Computed values

Task: estimate the r2SCAN+rVV10 result for Pm-3n Cr3Si(100) on P43212 ZnP2(001) (remark: this method failed a lab check: work of separation).
Answer: work of separation 2.45 J/m²

Task: estimate the r2SCAN+rVV10 result for a film of In (101) on Al<sub>2</sub>O<sub>3</sub> (0001) (corundum structure) (remark: this method failed a lab check: a work of adhesion's change between two substrates).
Answer: work of separation 0.75 J/m² and work of adhesion (at most twice the metal's surface energy) 0.75 J/m²
In the lab, In on Al2O3 shows a work of adhesion of 0.245 J/m² (liquid metal, at metal's melting point).

Task: estimate the r2SCAN+rVV10 result for Fm-3m HfO<sub>2</sub> (110) deposited on Ia-3 In<sub>2</sub>O<sub>3</sub> (110).
Answer: work of separation 3.04 J/m², shortest distance across 2.07 Å and interface dipole 0.0175 eV

Task: estimate the r2SCAN+rVV10 result for P6<sub>3</sub>/m Si<sub>3</sub>N<sub>4</sub> (10-10) deposited on R-3m GeSb<sub>2</sub>Te<sub>4</sub> (0001).
Answer: work of separation 0.771 J/m², shortest distance across 2.18 Å and interface dipole 1.94 eV

Task: estimate the r2SCAN+rVV10 result for Pm-3n Mo<sub>3</sub>Si (111) deposited on I4<sub>1</sub>/amd Sn (101).
Answer: work of separation 3.09 J/m², shortest distance across 2.72 Å and contact potential 0.0643 eV

Q: What does r2SCAN+rVV10 give for P-3m1 MgBr<sub>2</sub> (0001) deposited on Cmcm BaPdS<sub>2</sub> (010)?
A: The work of separation is 0.244 J/m², the shortest distance across is 3.35 Å and the interface dipole is -0.00737 eV.

Q: What does r2SCAN+rVV10 give for P4<sub>2</sub>/mnm MgF<sub>2</sub> (110) deposited on F-43m CuI (110)?
A: The work of separation is 0.179 J/m², the shortest distance across is 2.43 Å and the interface dipole is 0.0196 eV.

Task: estimate the r2SCAN+rVV10 result for Fm-3m HfN (100) deposited on Pm-3m VRh<sub>3</sub> (110).
Answer: work of separation 3.66 J/m², shortest distance across 2.08 Å and contact potential -2.01 eV

Q: What does r2SCAN+rVV10 give for Fd-3m HfMo<sub>2</sub> (110) deposited on P6<sub>3</sub>/mmc V<sub>2</sub>GaC (0001)?
A: The work of separation is 4.59 J/m², the shortest distance across is 2.56 Å and the contact potential is -0.80 eV.

Task: estimate the r2SCAN+rVV10 result for I-4 ZnGa<sub>2</sub>Se<sub>4</sub> (100) deposited on Cm InGa<sub>3</sub>N<sub>4</sub> (010) [wurtzite (11-20)].
Answer: work of separation 0.660 J/m², shortest distance across 1.95 Å and interface dipole 0.834 eV

Task: estimate the r2SCAN+rVV10 result for R-3 La<sub>4</sub>Ti<sub>3</sub>O<sub>12</sub> (10-14) deposited on F-43m AlAs (100).
Answer: work of separation 1.95 J/m², shortest distance across 1.73 Å and interface dipole -2.68 eV

Q: What does r2SCAN+rVV10 give for Cmcm Hf<sub>3</sub>AlN (001) deposited on Cc Ga<sub>2</sub>Se<sub>3</sub> (010) (remark: this method failed a lab check: work of separation)?
A: The work of separation is 2.30 J/m².

Task: estimate the r2SCAN+rVV10 result for Pbcn W<sub>2</sub>C (010) deposited on Fd-3m LaRu<sub>2</sub> (111).
Answer: work of separation 4.30 J/m², shortest distance across 2.02 Å and contact potential 1.59 eV

Q: What does r2SCAN+rVV10 give for a film of NiAl (110) on ZrO<sub>2</sub> (001) (tetragonal zirconia structure) (remark: this method failed a lab check: a work of adhesion's change between two substrates)?
A: The work of separation is 0.91 J/m², the work of adhesion (at most twice the metal's surface energy) is 0.91 J/m² and the contact angle is 123 degrees.

Q: What does r2SCAN+rVV10 give for I4/mmm Pt<sub>2</sub>Si (101) deposited on Pnma Co<sub>2</sub>Si (001)?
A: The work of separation is 3.37 J/m², the shortest distance across is 2.31 Å and the contact potential is 0.29 eV.

Task: estimate the r2SCAN+rVV10 result for P2<sub>1</sub>/c HfO<sub>2</sub> (10-1) deposited on Pnma SrGd<sub>2</sub>O<sub>4</sub> (001).
Answer: work of separation 1.74 J/m², shortest distance across 2.04 Å and interface dipole 1.19 eV